First-principles data

1. TiMoB (space group Cmcm): r²SCAN modulus of elasticity in shear 133 GPa, Young's modulus 336 GPa, transverse contraction ratio 0.26, theoretical density 7.04 g/cm3, K 233 GPa, A^U 0.40